Calculated properties

[r²SCAN+U] Ge1 Ni1 O6 Te1 in P312: net magnetic moment μ = 0.0 Bohr magnetons per atom
[r²SCAN] Ni-Pt compound NiPt₂ in I4₁/amd: net magnetic moment μ = 0.5 Bohr magnetons per atom
[rev-vdW-DF2] Ni2Co3 in R-3m: net magnetic moment μ = 1.2 Bohr magnetons per atom [experiment: Co0.6Ni0.4 (alloy, Fm-3m): saturation moment per atom = 1.33 μB]
[r²SCAN] niobium platinum germanide (NbPtGe) in Pnma: net magnetic moment μ = 0.0 Bohr magnetons per atom